Ti-W compound TiW [No. 227], (111)-oriented surface by GGA-PBEsol -> work function 3.25 eV
NpAsS [P4/nmm], (100) surface, 5.7 Å film by SOGGA -> work function 3.89 eV
Gd-Ir compound GdIr2 [No. 227], (100)-oriented surface, top layer Gd, then 2 Ir by r2SCAN meta-GGA -> work function 3.13 eV
gold tin germanide (Au3Sn2Ge2) [No. 12], (001)-oriented surface, slab thickness = 12.5 Å by GGA-PBEsol -> work function 4.47 eV
lutetium cobalt carbide (LuCoC2) [No. 38], (111)-oriented surface, top layer Co, then Lu by r2SCAN meta-GGA -> work function 3.46 eV
ScPd6Sn [P4/mmm], (100) surface by r2SCAN meta-GGA -> work function 4.48 eV
magnesium nickel phosphide (Mg2Ni3P) [No. 166], (01-12)-oriented surface, top layer NiP, then Mg by r2SCAN meta-GGA -> work function 4.27 eV
YCuP [P-6m2], (11-20) surface, 7.8 Å film by HSE06 hybrid DFT -> work function 3.78 eV
CeRh2B2C (112) [No. 139] by r2SCAN meta-GGA -> work function 3.93 eV
holmium boride (HoB12) [No. 225], (110)-oriented surface, top layer 5 B, then 5 B by r2SCAN meta-GGA -> work function 5.26 eV [measured: HoB12 (phase not stated): work function 4.43 eV (compact sample, effective value at 1900 K, thermionic emission)]
Ir-Sn compound Ir5Sn7 [No. 107], (211)-oriented surface, top layer Sn, then IrSn by r2SCAN meta-GGA -> work function 4.60 eV
gallium selenide (GaSe), Bi_{Se} center in a sheet, 1-in-18 replacement by GGA-PBEsol (remark: doubtful) -> work function 5.44 eV
Ti2NbP [Cmcm], (001) surface, ending in half a plane of Ti over NbP by r2SCAN meta-GGA -> work function 3.21 eV
Cs2Mo3As3 [P-6m2], (10-10) surface, ending in half a plane of Cs over As by r2SCAN+rVV10 -> work function 1.70 eV
MnGaSn [I4/mmm], (001) surface, ending in Sn over Ga by r2SCAN meta-GGA -> work function 4.66 eV
scandium cobalt germanide (ScCoGe) [No. 62], (101)-oriented surface, top layer ScGe, then Sc by r2SCAN meta-GGA -> work function 3.47 eV
PaN [Fm-3m], (110) surface, ending in PaN over PaN by r2SCAN meta-GGA -> work function 2.64 eV
Nb-V-W compound NbV2W7 [No. 10], (11-2)-oriented surface by r2SCAN meta-GGA -> work function 4.79 eV
BaSrZn2Sn2 [P-3m1], (10-10) surface, ending in Zn (out of ZnSn) over Sn (out of ZnSn) and BaSr by r2SCAN meta-GGA -> work function 3.19 eV
Zr2TaSi [P42/n], (100) surface by r2SCAN meta-GGA -> work function 3.48 eV
titanium cobalt silicide (TiCoSi4) [No. 166], (11-20)-oriented surface, slab thickness = 3.6 Å by DFT-LDA -> work function 4.72 eV
iron silicide (Fe2Si) [No. 164], (01-12)-oriented surface by r2SCAN meta-GGA -> work function 4.70 eV
Ba-Ca-Mg compound Ba4CaMg [No. 123], (100)-oriented surface, top layer Ca (out of Ba2Ca), then Ba2Mg by r2SCAN meta-GGA -> work function 2.81 eV
ordered GeSe0.5Te0.5, two-dimensional crystal, 2L, θ = 180°, Se aligned over a subsurface Ge atom by DFT-LDA (remark: doubtful) -> work function 3.87 eV
B2 PrCd (110), top layer PrCd, then PrCd by r2SCAN meta-GGA -> work function 3.27 eV
Hf-Zn-Ga compound HfZn2Ga [No. 123], (113)-oriented surface by r2SCAN+rVV10 -> work function 4.04 eV
scandium iridium silicide (Sc3IrSi3) [No. 62], (103)-oriented surface by r2SCAN meta-GGA -> work function 3.73 eV
Mg-Ti-Pt compound MgTiPt2 [No. 123], (001)-oriented surface by r2SCAN meta-GGA -> work function 3.64 eV
Ca-Ag-Bi compound CaAg2Bi2 [No. 129], (112)-oriented surface by r2SCAN+rVV10 -> work function 4.19 eV
Y-Rh-Pt compound Y4RhPt3 [No. 25], (011)-oriented surface, top layer Pt, then Y, Y and Rh by r2SCAN meta-GGA -> work function 3.37 eV
La-Ag-In-Ga compound La2Ag3InGa4 [No. 115], (001)-oriented surface, top layer La, then Ga by r2SCAN meta-GGA -> work function 2.36 eV
hafnium niobium tin sulfide (Hf2NbSnS8) [No. 10], two-dimensional crystal, layer count 2 by HSE06+D3(BJ) (remark: doubtful) -> work function 5.56 eV